compound	symmetry	method	remark	result
Pb2LaBiO6	C2/m	SOGGA	-	unit cell volume (Z = 2) 322.1 Å³
cattierite (CoS2)	-	B3LYP	-	unit cell volume 193.8 Å³; number of formula units Z 4
BaZrIrAl	F-43m	rSCAN	-	unit cell volume (Z = 4) 334.1 Å³; volume per atom 20.88 Å³
Sn2Cd3STe4	C2/m	DFT-r2SCAN	-	unit cell volume 567.3 Å³; number of formula units Z 2
Ir4Rh4Zn4AlIn3	P-43m	DFT-r2SCAN	-	unit cell volume (16 atoms) 234.0 Å³
half-Heusler LiGaSi	-	DFT-r2SCAN	-	unit cell volume 198.0 Å³; number of formula units Z 4; volume per atom 16.50 Å³
AgAlSe2	R-3m	DFT-PBEsol	-	unit cell volume (hexagonal axes) 232.9 Å³; number of atoms in the cell 12; volume per atom 19.41 Å³
Ba2Ru4Ge2AsP	Amm2	DFT-HSE06	-	unit cell volume (20 atoms) 411.8 Å³; volume per atom 20.59 Å³
V6TeSe3	Amm2	rev-vdW-DF2	doubtful: it relaxed to a cell whose proportions differ from the given one's by over 8%	unit cell volume (20 atoms) 344.2 Å³
CdZnS2	P3m1	revPBE	-	unit cell volume 96.59 Å³; number of formula units Z 1
K6Au4BrCl	I4/mmm	DFT-PBEsol	-	unit cell volume 693.1 Å³; number of formula units Z 2
Pd4GeSi	P4/mmm	DFT-HSE06	-	unit cell volume (6 atoms) 94.91 Å³; volume per atom 15.82 Å³
In5P3As2	C2	DFT-PBEsol	-	unit cell volume 529.5 Å³; number of atoms in the cell 20; volume per atom 26.48 Å³
MnP-type NiGe	-	DFT-PBE	-	unit cell volume (Z = 4) 111.2 Å³
Zr2GaN	Cm	DFT-HSE06	-	unit cell volume (Z = 2) 128.2 Å³
Ca2Ga4SO7	R3m	r2SCAN+D3(BJ)-ATM	-	unit cell volume (hexagonal axes, 42 atoms) 517.3 Å³; volume per atom 12.32 Å³
HfNb2N3	P-6m2	PET-MAD-S 1.6 (machine-learned potential)	-	unit cell volume (12 atoms) 131.2 Å³
PdCrF6	R-3	r2SCAN+U	-	unit cell volume (hexagonal axes, 24 atoms) 287.0 Å³; volume per atom 11.96 Å³
V2Mo11Co13	R-3m	DFT-PBE	-	unit cell volume (hexagonal axes, Z = 3) 997.6 Å³; volume per atom 12.79 Å³
TaAgAu	P4/nmm	DFT-r2SCAN	-	unit cell volume (Z = 2) 105.3 Å³
TaNb3C4	Pm-3m	DFT-HSE06	-	unit cell volume 88.21 Å³; number of atoms in the cell 8; volume per atom 11.03 Å³
Al2Ge2Te7	C2/m	PET-OMat-S (machine-learned potential)	-	unit cell volume (Z = 2) 711.4 Å³
Rb4MoS4	P-43m	PET-OMat-S (machine-learned potential)	-	unit cell volume 309.9 Å³; number of atoms in the cell 9; volume per atom 34.43 Å³
Al5P2AsSb2	Imm2	PET-OMAD-S (machine-learned potential)	-	unit cell volume 480.9 Å³; number of formula units Z 2; volume per atom 24.05 Å³